Crystal  Symmetry  System  Method  Tensile surface stress averaged over directions [N/m]
In2SnBi2(113) surface  C2/m  terminated by SnBi over In  r2SCAN+rVV10  0.6